{"compound": "Co2FeO4", "space_group": "Imma, orthorhombic", "system": "start: r²SCAN", "method": "G₀W₀@r2SCAN", "splitting of the conduction edge between the spins by G0W0 from r2SCAN [eV]": 0.16, "splitting of the valence edge between the spins by G0W0 from r2SCAN [eV]": 0.72}